{"compound": "tetragonal PtS", "method": "r²SCAN", "hole polaron binding energy (Fröhlich model) [meV]": 3, "electron Fröhlich polaron binding energy [meV]": 3}
{"compound": "NaHg2O2I", "space_group": "P6222", "method": "r²SCAN", "hole polaron binding energy (Fröhlich model) [meV]": 82, "electron Fröhlich polaron binding energy [meV]": 40}
{"compound": "LiGe2N3", "space_group": "Cmc21", "method": "r²SCAN", "hole polaron binding energy (Fröhlich model) [meV]": 172, "electron Fröhlich polaron binding energy [meV]": 61}
{"compound": "Y3CuGeS7", "space_group": "P63", "method": "r²SCAN", "hole polaron binding energy (Fröhlich model) [meV]": 56, "electron Fröhlich polaron binding energy [meV]": 45}